DFT results

We ran DFT (PBEsol) on Co6Ga5Al intermetallic [Cmmm] and found that its unit cell volume is 273.9 Å³ and its number of atoms in the cell is 24.